MoRhP in No. 62, compare: mixture
functional: PBEsol against the same mixture relaxed again
energy above the competing phase assemblage at the GGA-PBEsol level: -21 meV per atom